Calculated properties

r2SCAN+rVV10 run on CsZr2F9 (No. 121) finished: net moment m per formula unit = 0.00 μB
r2SCAN run on NiGe4 (No. 139) finished: net moment m per formula unit = 0.00 μB
WC run on VRuCuZn (No. 216) finished: net moment m per formula unit = 0.32 μB
r2SCAN run on GdMnNi2Cu2 (No. 44) finished: net moment m per formula unit = 2.59 μB